Within r²SCAN+U+rVV10, Fe2CdRbBr8 (C2/m, monoclinic) is found to have a density of states at the Fermi energy of 0.47 per eV per atom.
Within r²SCAN+rVV10 with HSE06 band edges, t-ZrO2(001) grown on monoclinic SrSiO3(11-1) is found to have a VBO (film relative to the substrate) of 0.130 eV and a CBO (film relative to the substrate) of -0.635 eV.
Within r²SCAN+rVV10, Cs5SbSe4Br2 (Amm2, orthorhombic) is found to have a Vzz at the Sb nucleus of 2.29 ×10²¹ V/m², an asymmetry parameter η of the Sb EFG tensor of 0.32, a Sb quadrupolar coupling constant CQ (absolute value) of 30.1 MHz, a frequency of the uppermost Sb NQR line of 8.84 MHz, a Vzz at the Br nucleus of -3.07 ×10²¹ V/m² and an asymmetry parameter η of the Br EFG tensor of 0.06.
GaIrSc2 (P4/mmm, tetragonal) was studied in DFT (r2SCAN) (remark: elastically unstable), where its C11 equals 113 GPa, its C12 equals 152 GPa, its C13 equals 101 GPa, its C33 equals 139 GPa, its C44 equals 82.5 GPa and its C66 equals 76.4 GPa.